First-principles data

Compound, Symmetry, Method, Frequency of the strongest Raman-active phonon [cm-1], Integrated intensity of the strongest Raman line as a percentage of the total, Scattering efficiency of the strongest Raman line [×10⁻⁹ per cm per sr], Summed Raman efficiency ΣS_i (all peaks) [×10⁻⁹ per cm per sr], Tr(ε_∞)/3
PS3F, No. 7, r²SCAN+rVV10 and r²SCAN, 58, 20, 1100, 5700, 3.93
CaPO3F·2H2O, P-1, r²SCAN+rVV10 and r²SCAN, 3313, 22, 45, 200, 2.36